First-principles data

DFT (r2SCAN) predicts that tetragonal Ni5 Sc4 Zn1 in #123 has an interband ε2 at 3 eV of 12 and an interband ε2 at 5 eV of 10.
r2SCAN with HSE06 band edges predicts that the point defect Zr(Mg) in cubic Mg6 O8 Zr1 in #225 (remark: The perfect crystal gains by a distortion that a defect or a carrier set off in another calculation, so it is probably unstable at 0 K, and these numbers are for the undistorted form) has an unpaired electron count at charge +2 of 0.00, an unpaired electron count at charge +1 of 1, an unpaired electron count at charge -1 of 1 and an unpaired electron count at charge -2 of 0.00.
DFT (PBEsol) predicts that tetragonal Ba1 Ge1 Mn1 in #129 (at a pressure of 4 GPa) has a magnetic moment per atom of 0.77 μB per atom.
DD-RSH-CAM gives the point defect N(S) in orthorhombic Ag2 S2 Se1 Sn1 in #36 a (+/0) charge transition level above the VBM of 0.73 eV, a donor ionization energy (+/0) of 0.62 eV, an acceptor ionization energy (0/−) of 0.89 eV and a (0/−) charge transition level below the CBM of 0.46 eV.
hybrid DFT (HSE06) predicts that monoclinic Cr1 F1 O4 Y1 in #12 has a computed direct gap Eg^dir of 3.96 eV and a computed band gap including spin-orbit coupling of 3.78 eV.
GAM gives trigonal Al3 Co2 in #164 an electronic density of states near the Fermi level (within about 0.2 eV) of 0.837 states/eV per atom.
DFT (r2SCAN) predicts that orthorhombic Co2 Hf6 Ir1 in #71 has a N(EF) including spin-orbit coupling of 0.75 per eV per atom and a cohesive energy with SOC of 6.16 eV/atom.
r2SCAN+rVV10 gives orthorhombic Ba2 Br8 Cs1 La1 in #47 an electron effective mass mn* (density of states) of 24 m0, an effective density of states at the conduction band edge at 300 K of 3e+21 per cm³, an energy separation between the two lowest conduction bands of 0.00 eV, a hole mass of 1.5 m0, an effective hole mass for density of states calculations of 4.1 m0 and an effective DOS Nv (T = 300 K) of 2.1e+20 per cm³.
r2SCAN+SOC gives conduction-band electrons in trigonal Al2 O9 Sr3 W1 in #164 a thermopower S with 1e+18 carriers/cm³ at 300 K of -552 μV K⁻¹, a thermopower S with 1e+19 carriers/cm³ at 300 K of -358 μV K⁻¹, a thermopower S with 1e+20 carriers/cm³ at 300 K of -194 μV K⁻¹ and a thermopower S with 1e+21 carriers/cm³ at 300 K of -126 μV K⁻¹.
r2SCAN+SOC gives holes in the valence band of monoclinic Ca1 Sr5 Te6 in #12 a thermopower S with 1e+18 carriers/cm³ at 900 K of 613 μV K⁻¹, a thermopower S with 1e+19 carriers/cm³ at 900 K of 415 μV K⁻¹, a thermopower S with 1e+20 carriers/cm³ at 900 K of 225 μV K⁻¹ and a thermopower S with 1e+21 carriers/cm³ at 900 K of 80 μV K⁻¹.
PET-MAD-S 1.6 (machine-learned potential) gives BaSrLa2Pt8 in Immm (on the lattice of BaSrLa2Au8) a minimum optical phonon frequency ω_min at the Γ point (imaginary modes negative) of 29.64 1/cm.
DFT (r2SCAN) predicts that monoclinic Ta5 W11 in #6 has a N(EF) including spin-orbit coupling of 0.37 per eV per atom and a cohesive energy with SOC of 7.66 eV/atom.